tetragonal PdB₂O₄ [I4̄2d, #122]
functional: r2SCAN
rms vibrational amplitude of palladium along a single axis at T = 298 K: 0.054 Å
rms vibrational amplitude of boron along a single axis at T = 298 K: 0.058 Å
rms vibrational amplitude of oxygen along a single axis at T = 298 K: 0.061 Å